[DFT (r2SCAN)] orthorhombic SnGa₂Pd₈ (No. 71): E_hull = 34 meV per atom, E_coh per atom = 4.30 eV per atom, N(E_F) = 0.32 per eV per atom, band-structure Sommerfeld coefficient γ_band = 8.2 mJ/(mol K²), mass per unit volume = 10.78 g/cm^3, ΔH_f (incl. SOC) = -0.506 eV per atom
[DFT (r2SCAN)] orthorhombic Al₄Ni₂LuCa (No. 38): E_hull = 21 meV per atom, E_coh per atom = 4.33 eV per atom, N(E_F) = 0.46 per eV per atom, band-structure Sommerfeld coefficient γ_band = 8.56 mJ/(mol K²), mass per unit volume = 5.22 g/cm^3
[DFT (r2SCAN)] orthorhombic MoCa₃N₃ (No. 63): E_hull = 0.0 meV per atom, E_coh per atom = 4.81 eV per atom, N(E_F) = 0.05 per eV per atom, band-structure Sommerfeld coefficient γ_band = 0.77 mJ/(mol K²), mass per unit volume = 3.76 g/cm^3
[DFT (r2SCAN)] rhombohedral Co₂Pr₅B₆ (No. 166): E_hull = 16 meV per atom, N(E_F) = 0.28 per eV per atom, band-structure Sommerfeld coefficient γ_band = 8.5 mJ/(mol K²), mass per unit volume = 6.79 g/cm^3